Within r2SCAN, V5MoAl2 (I4/mmm) is found to have a N(EF) of 0.56 per eV per atom.